- scandium indium sulfide (ScInS2) (R3m): PBEsol unit cell volume (hexagonal axes) 258.3 Å³, number of formula units Z 3
- Pd (Fm-3m): PBE cell volume (4 atoms) 61.88 Å³, volume per atom 15.47 Å³
- BiSb (bismuth antimonide) (R3m): SevenNet-l3i5 (machine-learned potential) volume of the conventional unit cell (hexagonal axes, 6 atoms) 207.1 Å³
- Y2W (I4/mmm): PBEsol unit-cell volume 151.7 Å³, number of formula units Z 2
- titanium iron nitride (Ti3FeN) (Pm-3m): PBEsol unit cell volume (5 atoms) 65.30 Å³
- MnRh4Ga3 (R-3m): r2SCAN unit cell volume (hexagonal axes, 24 atoms) 326.4 Å³
- rutile SnO2 (P42/mnm): PBEsol volume of the conventional unit cell (6 atoms) 73.05 Å³, volume per atom 12.18 Å³
- silver cadmium indium selenide (AgCd2InSe4) (I-42m): PET-OMAD-S (machine-learned potential) volume of the unit cell 443.5 Å³, number of formula units Z 2, volume per atom 27.72 Å³
- In3AlF6 (Pnnm): r2SCAN cell volume V 341.4 Å³, number of formula units Z 2, volume per atom 17.07 Å³
- TaW2Mo (F-43m): PET-OMat-S (machine-learned potential) unit cell volume (Z = 4) 263.5 Å³, volume per atom 16.47 Å³
- strontium calcium germanide (SrCa6Ge) (P4/mmm): PBEsol conventional cell volume 280.8 Å³, number of formula units Z 1, volume per atom 35.10 Å³
- copper mercury aluminum sulfide (CuHg2AlS4) (I-4): r2SCAN unit cell volume (Z = 2) 349.0 Å³
- hafnium zirconium niobium telluride (HfZrNbTe6) (P3m1): BEEF-vdW volume of the conventional unit cell (9 atoms) 275.7 Å³
- 2H-germanium: PBE volume of the unit cell (4 atoms) 95.80 Å³
- U2Pt2Sn (P4/mbm): PBEsol unit-cell volume (10 atoms) 211.9 Å³
- beta-germanium(IV) nitride (P63/m): MACE-MPA-0+D3(BJ) (machine-learned potential) cell volume V (14 atoms) 174.5 Å³, volume per atom 12.47 Å³